{"compound": "Mo4N5", "space_group": "P63mc, #186", "method": "r2SCAN", "bulk modulus [GPa]": 362}
{"compound": "Mn2FeReO6", "space_group": "P21/c, #14", "method": "r2SCAN", "bulk modulus [GPa]": 184}
{"compound": "Sn2GeSe3", "space_group": "Immm", "method": "r2SCAN+rVV10", "bulk modulus [GPa]": 58}
{"compound": "Ti5B2Sb", "space_group": "I4/mcm, #140", "method": "r2SCAN", "bulk modulus [GPa]": 141}
{"compound": "Sc4O", "space_group": "Pm-3m, #221", "method": "PBEsol", "remark": "doubtful: the cell is unstable against strain in DFT", "bulk modulus [GPa]": 85}
{"compound": "SrRh2Zn2", "space_group": "I4/mmm, #139", "method": "r2SCAN", "bulk modulus [GPa]": 91}
{"compound": "Ta3TeI7", "space_group": "P63mc, #186", "method": "r2SCAN+rVV10", "bulk modulus [GPa]": 29}
{"compound": "Hf3NiRhAuAl3", "space_group": "P-6, #174", "method": "r2SCAN", "bulk modulus [GPa]": 159}
{"compound": "Al5P2Sb2As", "space_group": "P1, #1", "method": "PBEsol", "bulk modulus [GPa]": 69}
{"compound": "LaCoGeP", "space_group": "P4/nmm, #129", "method": "PET-OMat-S (machine-learned potential)", "bulk modulus [GPa]": 84}
{"compound": "Fe4Pt4AlGa", "space_group": "P2/m, #10", "method": "MACE-MPA-0 (machine-learned potential)", "bulk modulus [GPa]": 182}
{"compound": "Cu2ZnI2Cl2", "space_group": "Cmm2, #35", "method": "GFN1-xTB (tight binding)", "bulk modulus [GPa]": 31}
{"compound": "corundum-type Mg4Ta2O9", "space_group": "P-3c1", "method": "r2SCAN", "bulk modulus [GPa]": 163}
{"compound": "In2AsBi", "space_group": "I-42d", "method": "PET-MAD-S 1.6 (machine-learned potential)", "bulk modulus [GPa]": 44}
{"compound": "K2CrH2F8", "space_group": "P21/c, #14", "method": "r2SCAN+U", "bulk modulus [GPa]": 19}
{"compound": "Cl (chlorine)", "space_group": "Cmce, #64", "experiment": "bulk modulus 14.2 GPa (solid)", "method": "r2SCAN+rVV10", "bulk modulus [GPa]": 12}
{"compound": "NiGaMo2O8", "space_group": "P1, #1", "method": "r2SCAN+U", "bulk modulus [GPa]": 177}
{"compound": "ThW2Si2C", "space_group": "P4/mmm", "method": "r2SCAN+rVV10", "bulk modulus [GPa]": 217}
{"compound": "LuNiO2", "space_group": "P21/m, #11", "method": "r2SCAN+U", "bulk modulus [GPa]": 135}
{"compound": "orthorhombic aluminum tungstate", "method": "PBE+U, Reuss's bound, as under hydrostatic pressure", "bulk modulus [GPa]": 60}
{"compound": "ZnAl2", "space_group": "I4/mmm, #139", "method": "r2SCAN", "bulk modulus [GPa]": 91}
{"compound": "La5Ag", "space_group": "P4/mmm, #123", "method": "r2SCAN", "bulk modulus [GPa]": 30}
{"compound": "Zr6InSi", "space_group": "Pm-3, #200", "method": "PBEsol", "bulk modulus [GPa]": 111}
{"compound": "CdSe (cadmium selenide)", "space_group": "P63/mmc, #194", "experiment": "CdSe (P63mc): bulk modulus 55 GPa", "method": "PBEsol", "bulk modulus [GPa]": 71}